First-principles data

At the r2SCAN + spin-orbit coupling level, rubidium zinc phosphide (RbZn4P3) in P4/mmm shows a valence spin splitting of 0.00 meV, a valence spin splitting coefficient α of 0.00 eV Å, a conduction spin splitting of 0.00 meV and a conduction spin splitting coefficient α of 0.00 eV Å.